Simulation summary

HfTaNb (P3m1) | PBEsol+DMFT | electronic heat capacity coefficient γ: 9.429 mJ/(mol K²)
intermetallic Cr<sub>2</sub>WPt (#40) | PBEsol+DMFT | electronic heat capacity coefficient γ: 21.452 mJ/(mol K²)